{"formula": "Nb4Mn2Ge", "sg": "P6/mmm", "xc": "DFT (r2SCAN)", "volume [Å³/atom]": 16}
{"formula": "BaHgGeTe4", "sg": "Ama2", "case": "(111) surface", "xc": "r2SCAN+rVV10", "surface formation energy [J/m2]": 0.4}
{"formula": "Ta5Nb2", "sg": "I4/mmm", "xc": "DFT (r2SCAN)", "n(Ta 5d) per atom summed over filled states": 4.0, "occupied Ta 5d band center relative to the Fermi level [eV]": -1.71, "n(Nb 4d) per atom summed over filled states": 4.3, "occupied Nb 4d band center relative to the Fermi level [eV]": -1.66}
{"formula": "manganese chromite (MnCr2O4)", "sg": "Fd-3m", "case": "(100) slab, outermost layer a half layer of Mn, subsurface 2 O", "xc": "r2SCAN+U", "m_loc of the uppermost Mn sites [Bohr magnetons]": 4.15, "m_loc of the uppermost Cr sites [Bohr magnetons]": 2.35}